DFT results

triclinic PbPtF8 in #1 by r2SCAN → unit cell volume (10 atoms) 132.3 Å³
tetragonal NaSr4SnSi2 in #140 by r2SCAN → unit cell volume (32 atoms) 1070 Å³
monoclinic Rb3Pt2Sc3S10 in #8 by r2SCAN+rVV10 → unit cell volume 904.0 Å³, number of atoms in the cell 36
tetragonal BaCu2Sb4 in #139 by r2SCAN → unit cell volume 413.8 Å³, number of formula units Z 2, volume per atom 29.56 Å³
rhombohedral SrPdP2O6 in #146 by r2SCAN → unit cell volume (hexagonal axes) 478.6 Å³, number of formula units Z 3, volume per atom 15.95 Å³
tetragonal CaAgPO4 in #82 by B1WC → unit cell volume 227.3 Å³, number of atoms in the cell 14, volume per atom 16.24 Å³
trigonal GaAl2P3 in #156 by GFN1-xTB (tight binding) → unit cell volume (Z = 1) 130.6 Å³
orthorhombic La5CoAg2 in #55 by r2SCAN → unit cell volume 481.0 Å³, number of formula units Z 2, volume per atom 30.06 Å³
BeTi3N4 in R3m by r2SCAN → unit cell volume (hexagonal axes) 220.3 Å³, number of formula units Z 3
rhombohedral boron phosphide in #166 by r2SCAN → unit cell volume (hexagonal axes, Z = 6) 140.1 Å³
tetragonal Sr2Pd3Sb4 in #115 by PBEsol → unit cell volume 224.8 Å³, number of atoms in the cell 9
SnGe11 in P3m1 by PBEsol → unit cell volume (12 atoms) 285.1 Å³, volume per atom 23.76 Å³